First-principles data

With r2SCAN, we obtain for cubic BaZrO<sub>3</sub> a cell volume (Z = 1) of 74.42 Å³.
Calculations on orthorhombic V<sub>14</sub>WCr in Cmmm, orthorhombic with r2SCAN yield a cell volume (32 atoms) of 429.1 Å³.
Calculations on FeSi in Fm-3m with PET-OMat-S (machine-learned potential) (remark: not the ground state) yield a cell volume (8 atoms) of 102.5 Å³.
Calculations on orthorhombic HfIn<sub>2</sub>N<sub>3</sub> in Immm, orthorhombic with PBEsol yield a cell volume of 155.6 Å³ and a number of formula units Z of 2.